Simulation summary

Crystal	Space group	Theory	Mass density [g/cm3]	Average nearest-neighbor distance [angstrom]	Unit-cell edge length a [angstrom]	avg. NN distance at the Ba site (12 neighbors) [angstrom]
Ba2AlNbO6	Fm-3m	DFT-PBEsol	6.519	2.137	7.936	2.806